{"formula": "triclinic In₂ZnSe₂S₂", "sg": "P1", "xc": "r²SCAN+rVV10", "enthalpy of formation [eV per atom]": -0.8}
{"formula": "trigonal Cd₂MgK₃Cl₉", "sg": "P3̄m1", "xc": "r²SCAN+rVV10", "enthalpy of formation [eV per atom]": -1.9}